Simulation summary

Calculations on triclinic TlGaSi<sub>2</sub>O<sub>6</sub> (P1) (temperature: 300) with Boltzmann equation in the hybrid HSE06 yield a mean phonon thermal conductivity at 300 K from Boltzmann transport with the HSE06 hybrid functional of 1.20 W/m·K, a lowest directional lattice thermal conductivity at 300 K from the Boltzmann transport equation with HSE06 of 0.83 W/m·K, an anisotropy factor κ<sub>lat</sub>(max)/κ<sub>lat</sub>(min) at T = 300 K from the BTE with the HSE06 hybrid functional of 1.96, an average frequency-normalised phonon broadening at 300 K at the HSE06 level of 5.1 % and a proportion of lattice thermal conductivity due to interband phonon tunnelling at 300 K (Boltzmann transport, HSE06) of 41.46 %.
Calculations on trigonal RbAu<sub>3</sub>Se<sub>2</sub> (P-3m1) with r2SCAN with spin–orbit coupling yield a S<sub>undoped</sub>(900 K) of -95 μV K⁻¹.
With r²SCAN, we obtain for La3SnO (Pm-3m) a density of states within about 0.2 eV of the Fermi energy of 0.861 states/eV per atom, a polycrystalline shear modulus in the Voigt-Reuss-Hill approximation of 36.73 GPa, a Young's modulus E in the Hill approximation of 94.77 GPa, an elastic tensor component C<sub>11</sub> of 131.5 GPa, an elastic tensor component C<sub>12</sub> of 47.12 GPa and an elastic tensor component C<sub>44</sub> of 33.47 GPa.
Calculations on hexagonal Ni<sub>6</sub>BP<sub>2</sub> (P-62m) with r²SCAN yield a phonon energy ħω below which 50% of the resistivity ρ(77 K) arises of 13 meV.